{"formula": "Ag2Al2TeSe3(101)", "sg": "C2, #5", "xc": "r²SCAN", "remark": "on (101), next to Al and Se", "r2SCAN H2* dissociation barrier [eV]": 0.71, "ΔE‡_diss from H2(g) (r²SCAN) [eV]": 0.653, "energy of dissociatively adsorbed H2 with adjacent fragments, using the r²SCAN functional [eV]": -0.11, "r2SCAN transition-state energy for H2 dissociation [eV]": 0.65}
{"formula": "Ti4PdZnGa10", "sg": "Immm", "case": "(111) surface", "xc": "r²SCAN", "remark": "on (111), next to Ti", "r2SCAN H2* dissociation barrier [eV]": 0.38, "r2SCAN transition-state energy for H2 dissociation [eV]": -0.08}